Calculated properties

- Li2CuTaS4 (Pc, #7): r2SCAN average nearest-neighbor distance at the 4-coordinate Ta site 2.287 Å